Simulation summary

[PBEsol] Pb3HfZrNbO9 (P3m1): cell volume V = 208.6 Å³, number of formula units Z = 1
[PBEsol] L12 Pt3In (Pm-3m): cell volume V = 63.65 Å³, number of formula units Z = 1, volume per atom = 15.91 Å³
[HSE06] Pb4CdTe5 (Immm): cell volume V = 665.0 Å³, number of atoms in the cell = 20
[LDA] L12 ScPd3 (Pm-3m): cell volume V = 59.49 Å³, number of formula units Z = 1, volume per atom = 14.87 Å³
[HSE06] FrPtF6 (R-3m) (remark: doubtful: the cell isn't fully relaxed): cell volume V (hexagonal axes, Z = 3) = 490.6 Å³
[r²SCAN] ScCoCuAl (F-43m): cell volume V = 229.6 Å³, number of formula units Z = 4, volume per atom = 14.35 Å³
[RPBE+U] MgCdSe2 (R3m): cell volume V (hexagonal axes) = 353.0 Å³, number of atoms in the cell = 12, volume per atom = 29.42 Å³
[HSE06+D3] NaH2I (P21/m): cell volume V (Z = 2) = 189.3 Å³, volume per atom = 23.66 Å³
[r²SCAN] Y3Ni2RhSb3 (P3m1): cell volume V = 196.6 Å³, number of formula units Z = 1
[PBE] Mg2TiB6 (C2/m): cell volume V (18 atoms) = 165.8 Å³
[r²SCAN] RhSn (P63/mmc): cell volume V (Z = 2) = 76.15 Å³
[HSE06] Al15Ti8NbO40 (Pm): cell volume V = 659.2 Å³, number of atoms in the cell = 64, volume per atom = 10.30 Å³